Simulation summary

Task: estimate the r2SCAN meta-GGA result for Ga incorporated on the Ge sublattice paired with Si incorporated on the Ge sublattice in rutile GeO2 (P42/mnm).
Answer: binding energy (positive if they attract) (Ga_Ge(-1) + Si_Ge(0) → Ga_Ge–Si_Ge(-1)) 0.05 eV

Q: What does r2SCAN meta-GGA give for La3YGe2C (Immm)?
A: The mean Bader charge (La) is 1.49 e, the mean Bader charge (Y) is 1.66 e, the mean Bader charge (Ge) is -2.05 e and the mean Bader charge (C) is -2.04 e.

Q: What does r2SCAN meta-GGA give for BaRuZnGa2 intermetallic (P4/mmm)?
A: The elastic constant (C11) is 222 GPa, the elastic constant (C12) is 11.3 GPa, the elastic constant (C13) is 13.2 GPa, the elastic constant (C33) is 185 GPa, the elastic constant (C44) is 20.9 GPa and the elastic constant (C66) is 18.3 GPa.

Task: estimate the r2SCAN meta-GGA result for Y3Pt3Al8 intermetallic (C2/m).
Answer: interband ε2 (0.5 eV) 64, interband ε2 (0.75 eV) 40, interband ε2 (1 eV) 36, interband ε2 (1.25 eV) 35, interband ε2 (1.5 eV) 30 and interband ε2 (2 eV) 20

Q: What does HSE06 hybrid DFT give for MgHfIrAl intermetallic (F-43m)?
A: The calculated band gap is 1.5 eV.

Q: What does r2SCAN meta-GGA give for Ta2RhIrGe2 (tantalum rhodium iridium germanide) (Pm)?
A: The mean electron mass is 0.30 electron masses.

Q: What does r²SCAN+rVV10 give for TiPt3Sb5 (P21)?
A: The net moment is 0.0 μB per atom.

Q: What does DD-r²SCANH with spin-orbit coupling give for In4AsP3 (P-43m)?
A: The excess of the least direct gap over the band gap by DD-r2SCANH is 0.00 eV.

Task: estimate the HSE06 hybrid DFT result for Cs3HoTm2Se6 (cesium holmium thulium selenide) (C2/m) (remark: 4f levels left out).
Answer: calculated least direct gap 3.08 eV

Task: estimate the r2SCAN meta-GGA result for AcN (P63mc).
Answer: shear modulus 18 GPa and Young's modulus 50 GPa

Task: estimate the PBE+D3 result for β-MgMoO4 (C2/m) (remark: D3 may have made this false).
Answer: energy of formation -2.3 eV per atom
In experiments on it, the formation enthalpy is -329.9 kcal/mol (298 K).

Q: What does r²SCAN+rVV10 give for C12H11CuIN3O (P-1)?
A: The bulk over shear modulus is 2.63, the longitudinal sound speed is 2.91 km/s, the transverse sound speed is 1.46 km/s, the mean sound speed is 1.64 km/s, the Debye temperature is 222 K and the minimum lattice thermal conductivity is 0.67 W/(m K).

Q: What does r2SCAN meta-GGA give for Ga4BP5 (I-4m2)?
A: The lowest optical phonon at the zone centre (negative if imaginary) is 85.92 cm⁻¹.

Task: estimate the r²SCAN+rVV10 result for Cs4InSbBr12 (P4/mmm).
Answer: distance to the next valence band 0.10 eV

Task: estimate the HSE06 hybrid DFT result for Rb3(O2)F5 (Cc).
Answer: calculated least direct gap 2.91 eV

Task: estimate the r²SCAN with spin–orbit coupling result for negative charge carriers (e⁻) in Al2S3 (aluminum sulfide) (R-3c).
Answer: Seebeck coefficient at 300 K (doping 1e+18 per cm³) -461 μV/K, Seebeck coefficient at 300 K (doping 1e+19 per cm³) -266 μV/K, Seebeck coefficient at 300 K (doping 1e+20 per cm³) -100 μV/K and Seebeck coefficient at 300 K (doping 1e+21 per cm³) -30 μV/K